- TeSeO4 in P-1, no. 2: r2SCAN+D3(BJ) (remark: doubtful: it includes the strain energy of another functional's geometry) energy relative to the ordered Pmmn structure -32.69 meV/atom